According to r2SCAN + spin-orbit coupling, holes in C4H6O6Zn (P21/c) has a highest power factor over relaxation time (300 K) of 28 ×10¹⁰ W/(m K² s), a highest power factor over relaxation time (600 K) of 31 ×10¹⁰ W/(m K² s) and a highest power factor over relaxation time (900 K) of 30 ×10¹⁰ W/(m K² s).

According to HSE06 + spin-orbit coupling, hole-type charge carriers in Ge₂AsS₂ (C2/m) has a highest power factor over relaxation time (300 K) of 0.33 ×10¹⁰ W/(m K² s), a highest power factor over relaxation time (600 K) of 1.3 ×10¹⁰ W/(m K² s) and a highest power factor over relaxation time (900 K) of 2.5 ×10¹⁰ W/(m K² s).

According to HSE06 + spin-orbit coupling, hole-type charge carriers in BaCaTa₂O₇ (Immm) has a highest power factor over relaxation time (300 K) of 10 ×10¹⁰ W/(m K² s), a highest power factor over relaxation time (600 K) of 15 ×10¹⁰ W/(m K² s) and a highest power factor over relaxation time (900 K) of 20 ×10¹⁰ W/(m K² s).

At the HSE06 + spin-orbit coupling level, hole-type charge carriers in Mg₂SnF₆ (P-31m) shows a highest power factor over relaxation time (300 K) of 10 ×10¹⁰ W/(m K² s), a highest power factor over relaxation time (600 K) of 30 ×10¹⁰ W/(m K² s) and a highest power factor over relaxation time (900 K) of 41 ×10¹⁰ W/(m K² s).

According to r2SCAN + spin-orbit coupling, electrons in the conduction band of Sn₂P₂Se₆ (P2₁/c) has a highest power factor over relaxation time (300 K) of 9.0 ×10¹⁰ W/(m K² s), a highest power factor over relaxation time (600 K) of 19 ×10¹⁰ W/(m K² s) and a highest power factor over relaxation time (900 K) of 29 ×10¹⁰ W/(m K² s).

At the r2SCAN + spin-orbit coupling level, hole-type charge carriers in InAsS₄ (I-4) shows a highest power factor over relaxation time (300 K) of 20 ×10¹⁰ W/(m K² s), a highest power factor over relaxation time (600 K) of 37 ×10¹⁰ W/(m K² s) and a highest power factor over relaxation time (900 K) of 43 ×10¹⁰ W/(m K² s).

According to r2SCAN + spin-orbit coupling, electrons in the conduction band of AgZn₂AlTe₄ (I-42m) has a highest power factor over relaxation time (300 K) of 4.0 ×10¹⁰ W/(m K² s), a highest power factor over relaxation time (600 K) of 15 ×10¹⁰ W/(m K² s) and a highest power factor over relaxation time (900 K) of 31 ×10¹⁰ W/(m K² s).

At the r2SCAN + spin-orbit coupling level, hole-type charge carriers in monoclinic AlNbO₄ (remark: The holes are so heavy that they may hop rather than move in bands, which the calculation assumes) shows a highest power factor over relaxation time (300 K) of 12 ×10¹⁰ W/(m K² s), a highest power factor over relaxation time (600 K) of 15 ×10¹⁰ W/(m K² s) and a highest power factor over relaxation time (900 K) of 16 ×10¹⁰ W/(m K² s).